Simulation summary

At the r2SCAN+rVV10 level, CsSnI₂Br perovskite in P4/mmm shows an electric field gradient (EFG) V_zz at cesium nuclei of -0.40 ×10²¹ V/m², a η_Q(Cs) of 0.00, a Cs NQCC (absolute value) of 0.033 MHz, a frequency of the uppermost Cs NQR line of 0.007 MHz, an electric field gradient (EFG) V_zz at tin nuclei of 1.23 ×10²¹ V/m² and a η_Q(Sn) of 0.00.
According to r2SCAN meta-GGA, NaVIO₆ in P312 has an electric field gradient (EFG) V_zz at sodium nuclei of -0.102 ×10²¹ V/m², a η_Q(Na) of 0.29, a Na NQCC (absolute value) of 0.256 MHz, a frequency of the uppermost Na NQR line of 0.130 MHz, an electric field gradient (EFG) V_zz at vanadium nuclei of -8.18 ×10²¹ V/m² and a η_Q(V) of 0.40.